With hybrid DFT (HSE06), we obtain for RbFeF4 (Pbcm) a theoretical VBM–CBM gap of 4.88 eV. With hybrid DFT (HSE06), we obtain for Li2SnI6 (P-31m) a theoretical VBM–CBM gap of 1.40 eV.